formula; space group; functional; remark; result
(1 0 0)-oriented WPrN3 surface; No. 33; DFT (r2SCAN); 4f levels left out; VBM depth below vacuum 5.23 eV
KCsO2Cl; No. 8; HSEsol+SOC; -; theoretical band gap 0.00 eV